Simulation summary

Task: estimate the r2SCAN with spin–orbit coupling result for valence-band holes in cubic ordered Mg0.25Hg0.75Se in P-43m, #215 (remark: The undoped crystal's own electrons and holes change the coefficient by 10 μV/K or more up to 10¹⁸ per cm³ at 300 K, up to 10¹⁹ at 600 K and up to 10²⁰ at 900 K, and the second set's often at heavier doping and lower temperature too. Those values, of which some even have their sign reversed, hang on the gap, and on giving electrons and holes the same relaxation time. r2SCAN usually makes a gap too narrow. HSE06 gives these bands a gap of 0.65 eV).
Answer: maximum PF/τ at room temperature with a Seebeck coefficient of at least 100 μV/K in magnitude 7.5 ×10¹⁰ W/(m K² s)

Q: What does r2SCAN with spin–orbit coupling give for valence-band holes in tetragonal Na5Y4Si4O16F in I-4, #82 (remark: The holes are so heavy that they may hop rather than move in bands, which the calculation assumes)?
A: The maximum S²σ/τ at room temperature is 9.2 ×10¹⁰ W/(m K² s), the maximum S²σ/τ at 600 K is 12 ×10¹⁰ W/(m K² s) and the maximum S²σ/τ at 900 K is 12 ×10¹⁰ W/(m K² s).